- InAlO3 (R3c): SevenNet-l3i5+D3(BJ) (machine-learned potential) conventional cell volume (hexagonal axes) 310.0 Å³, number of atoms in the cell 30
- Si11Sn3 (R3m): PET-OMAD-S (machine-learned potential) conventional cell volume (hexagonal axes) 956.7 Å³, number of atoms in the cell 42, volume per atom 22.78 Å³